With r²SCAN, we obtain for ZrIn in I41/amd a unscreened plasma energy of free electrons of 2.74 eV, a least unscreened plasma energy over polarisations of 2.52 eV, a lowest plasmon of 14.13 eV, a sunlight absorbed by an opaque piece of 47 %, a daylight through a 10 nm film of 26 % and a width of hyperbolic range of 0.00 eV. Calculations on rock-salt lead monoselenide in Fm-3m, cubic ((110) biaxial strain, ε = -2.4%) with HSE yield a calculated smallest direct gap of 0.611 eV, an energy relative to the unstrained cell of 11.39 meV/atom and a mean in-plane stress, positive in tension of -3.273 GPa. Measurements on unstrained PbSe (rocksalt, Fm-3m) find a smallest direct gap of 0.29 eV (300 K, direct). With r²SCAN, we obtain for Ca3Cu9Al2 in Immm, orthorhombic a width of hyperbolic range of 0.00 eV and a mean interband ε2 from 800 to 2500 nm of 36. Calculations on Mg2CrWO6 in P21/c with r2SCAN+U yield a mean spins with what they induce (Cr) of 3 μB and a mean spins with what they induce (W) of 1 μB. With r²SCAN, we obtain for MnFe2Pd9 in P4/mmm, tetragonal a mean Bader charge (Mn) of 0.95 e, a mean Bader charge (Fe) of 0.84 e and a mean Bader charge (Pd) of -0.29 e. With HSE, we obtain for Hf incorporated on the Ga sublattice (Hf(Ga)) in GaN (gallium mononitride) a net spin moment (charge +1) of 0 μB. Calculations on Mg3Zr2In3 in Pmmm with r²SCAN yield an elastic constant (C44) of 58.5 GPa, an elastic constant (C55) of 60.1 GPa and an elastic constant (C66) of 62.8 GPa. With Boltzmann equation in r2SCAN+rVV10, we obtain for CuGaSnS4 in Imma, orthorhombic (temperature: 300) a mean lattice thermal conductivity at 300 K by the Boltzmann equation in r2SCAN of 5.40 W/(m K), a lattice thermal conductivity in its worst direction at 300 K by the Boltzmann equation in r2SCAN of 5.03 W/(m K), a ratio of the best direction's lattice thermal conductivity to the worst's at 300 K by the Boltzmann equation in r2SCAN of 1.14 and a mean width of the phonons, as a share of their frequency, in r2SCAN with dispersion forces at 300 K of 2.8 %. With r²SCAN, we obtain for the (1 0 5) face of NiCu2Be2 in I4/mmm, tetragonal (ISPIN = 1) a surface energy of 2.11 J/m2. Calculations on NaTl3Se4 in P4/mcc, tetragonal with r²SCAN yield a volume of 27.9 Å³/atom. With r²SCAN, we obtain for Ho2Cu2O5 in Pna21, orthorhombic a bulk over shear modulus of 2.47, a longitudinal sound speed of 5.22 km/s, a transverse sound speed of 2.68 km/s, a mean sound speed of 3.00 km/s, a Debye temperature of 381 K and a minimum lattice thermal conductivity of 1.1 W/(m K). With r2SCAN+rVV10, we obtain for Cs3OCl in Pnma an elastic constant (C44) of 7.7 GPa, an elastic constant (C55) of 7.8 GPa and an elastic constant (C66) of 12.8 GPa. With r2SCAN with HSE06 band edges, we obtain for a crystalline Mo3VC4/a-ZrO2 stack, with 2 interfacial O atoms per nm² (remark: a learned potential made the glass; doubtful) a hole barrier of 4.012 eV. Calculations on ordered Mg0.75Zn0.25O in Pm-3m, cubic with PBEsol, with the gap widened to HSE06's yield an electronic permittivity with the gap widened to HSE06's of 3.3 and a static permittivity with the gap widened to HSE06's of 12.7. Calculations on ordered MgTe0.5S0.5 in Cm, monoclinic with LDA (remark: doubtful: it includes the strain energy of another functional's geometry) yield an energy of mixing from MgTe and MgS in the R-3m structure of 52.21 meV/atom. Calculations on the (11-20) face of Y3PdAg2 in P-3m1, trigonal (5.0-Å-thick slab) with HSEsol yield a calculated band gap of 0.00 eV. Calculations on BaPdSn3 in I4mm with r²SCAN yield an electron phonon coupling lambda of 0.36, a three lowest branches share of lambda of 30 %, a superconducting temperature of 0.00 K, a superconducting temperature anisotropic of 0.00 K, a Sommerfeld coefficient with phonon enhancement of 5.4 mJ/(K² mol of formula units) and a states of both spins at Fermi level of 0.34 per eV per atom. Calculations on MgAu2In in Pmmn, orthorhombic with r²SCAN yield a field gradient Vzz (Mg) of 0.33 ×10²¹ V/m², a field gradient's asymmetry (Mg) of 0.77, a quadrupole coupling size (Mg) of 1.59 MHz, a highest NQR line (Mg) of 0.436 MHz and a field gradient Vzz (In) of 1.45 ×10²¹ V/m². Calculations on yavapaiite-type BaGe(PO4)2 in C2/m with r²SCAN yield an elastic constant (C46) of -2.9 GPa. Calculations on SrTa2O6 (strontium metatantalate) in P-31m, trigonal with r²SCAN yield a mean Bader charge (Sr) of 1.72 e, a mean Bader charge (Ta) of 3.01 e and a mean Bader charge (O) of -1.29 e. Calculations on Li6Mn5SbO12 in C2, monoclinic with r2SCAN+U yield a calculated band gap with spin-orbit coupling of 0.81 eV. Calculations on Mg incorporated on the Sc sublattice (Mg(Sc)) in KScO2 in R-3m, rhombohedral (at the chemical potential limit most favorable to the defect) with r2SCAN with HSE06 band edges (remark: further charges may be stable) yield a formation energy with Fermi level at valence band top (charge +1) of 1.25 eV, a formation energy with Fermi level at valence band top (charge 0) of 1.17 eV and a formation energy with Fermi level at valence band top (charge -1) of 2.22 eV. With HSE06 + SOC, we obtain for holes in Te3SeO8 in P-1 a Seebeck coefficient at 600 K (doping 1e+18 per cm³) of 720 μV/K, a Seebeck coefficient at 600 K (doping 1e+19 per cm³) of 522 μV/K, a Seebeck coefficient at 600 K (doping 1e+20 per cm³) of 324 μV/K and a Seebeck coefficient at 600 K (doping 1e+21 per cm³) of 131 μV/K. With BEEF-vdW, we obtain for rock-salt europium sulphide in Fm-3m, cubic a lattice constant a of 5.947 Å. When it is measured, a = 5.96 Å (NaCl type).